Simulation summary

r²SCAN run on Ga2NAs (Pmn21) finished: unit cell volume (8 atoms) = 130.5 Å³